{"compound": "D022 TaPd₃", "method": "DFT (r2SCAN)", "superconducting temperature at other mu star (0.10) [K]": 0.00, "superconducting temperature at other mu star (0.16) [K]": 0.00}
{"compound": "Mg₂PtAg", "space_group": "Fm3̄m, No. 225", "method": "DFT (r2SCAN)", "superconducting temperature at other mu star (0.10) [K]": 0.00, "superconducting temperature at other mu star (0.16) [K]": 0.00}